Calculated properties

Stillinger-Weber (force field) predicts that HgCdS2 (P3m1) has a conventional cell volume of 99.94 Å³ and a number of formula units Z of 1.
SevenNet-l3i5 (machine-learned potential) predicts that Hf5CN4 (#12) has a conventional cell volume (20 atoms) of 237.4 Å³ and a volume per atom of 11.87 Å³.
HSEsol gives WCoNiCu (#47) a conventional cell volume (Z = 1) of 46.35 Å³.
SCAN gives Tl2CeP2S7 (#14) a conventional cell volume (48 atoms) of 1246 Å³.
DFT-r2SCAN gives Fe3PtNi4 (#65) a conventional cell volume (Z = 2) of 187.7 Å³.
DFT-PBEsol predicts that Fe3MnNi8 (#12) has a conventional cell volume (Z = 2) of 258.0 Å³.
vdW-DF-cx predicts that SrAg2Zn (#160) has a conventional cell volume (hexagonal axes, Z = 3) of 284.0 Å³.
DFT-PBE gives ordered Sc0.5Al0.5N (#123) a conventional cell volume (4 atoms) of 40.69 Å³.
BEEF-vdW gives TiIrGa5 (#123) a conventional cell volume of 117.9 Å³, a number of formula units Z of 1 and a volume per atom of 16.84 Å³.
DFT-HSE06 gives Ti3RuZn2 (P4/mmm) a conventional cell volume of 89.56 Å³, a number of formula units Z of 1 and a volume per atom of 14.93 Å³.
DFT-r2SCAN gives FeHf8Te6 (Pmmn) a conventional cell volume of 750.6 Å³ and a number of atoms in the cell of 30.
PET-OMat-S+D3(BJ) (machine-learned potential) predicts that BiSbSeTe2 (#10) has a conventional cell volume of 307.2 Å³ and a number of formula units Z of 2.
r2SCAN+rVV10 predicts that Ho2Te3 (#70) has a conventional cell volume (Z = 16) of 2704 Å³ and a volume per atom of 33.80 Å³.
DFT-PBEsol predicts that Sb (Pm-3m) has a conventional cell volume of 28.75 Å³, a number of atoms in the cell of 1 and a volume per atom of 28.75 Å³.
DFT-r2SCAN predicts that Li2NbS3 (#2) has a conventional cell volume (12 atoms) of 202.3 Å³.
optB88-vdW predicts that MoP (#63) has a conventional cell volume of 114.8 Å³ and a number of atoms in the cell of 8.
DFT-r2SCAN predicts that Sc2B3N5 (#14) has a conventional cell volume (Z = 8) of 783.2 Å³.
MS2 predicts that In2PAs (#156) has a conventional cell volume of 107.4 Å³ and a number of formula units Z of 1.
r2SCAN+rVV10 gives C24H14F12N4O8Rh2 (P-1) a conventional cell volume of 729.0 Å³, a number of formula units Z of 1 and a volume per atom of 11.39 Å³.
DFT-r2SCAN gives YSeH (P63/mmc) a conventional cell volume (Z = 2) of 100.4 Å³.
DFT-r2SCAN predicts that PtGeSb (#14) has a conventional cell volume (Z = 4) of 246.9 Å³.
DFT-r2SCAN gives CoCu2Al2 (Imm2) a conventional cell volume of 123.2 Å³, a number of formula units Z of 2 and a volume per atom of 12.32 Å³.
MACE-MPA-0 (machine-learned potential) predicts that Ga2B4As3N3 (P3m1) has a conventional cell volume of 146.5 Å³ and a number of atoms in the cell of 12.
DFT-r2SCAN gives Ti2CrB6 (P6/mmm) a conventional cell volume (9 atoms) of 74.61 Å³.
SevenNet-l3i5 (machine-learned potential) gives RuCu (#38) a conventional cell volume (12 atoms) of 156.7 Å³.
PET-MAD-S 1.6 (machine-learned potential) gives Pt4Bi7Sb (R3) a conventional cell volume (hexagonal axes) of 916.9 Å³ and a number of atoms in the cell of 36.
PET-MAD-S 1.6 (machine-learned potential) gives PbHfO3 (#99) a conventional cell volume (Z = 1) of 71.41 Å³.
PET-OMAD-S (machine-learned potential) gives scheelite-type CaMoO4 (#88) a conventional cell volume (24 atoms) of 306.2 Å³.
Tersoff (force field) predicts that ordered Ge0.25Si0.75 (#156) has a conventional cell volume of 247.7 Å³ and a number of atoms in the cell of 12.
DFT-r2SCAN predicts that CaNiIn5 (#123) has a conventional cell volume (Z = 1) of 158.6 Å³.
DFT-PBEsol gives LiLaPd (#189) a conventional cell volume (Z = 3) of 194.3 Å³.
r2SCAN+U predicts that TaMoO4 (#65) has a conventional cell volume of 143.9 Å³ and a number of formula units Z of 2.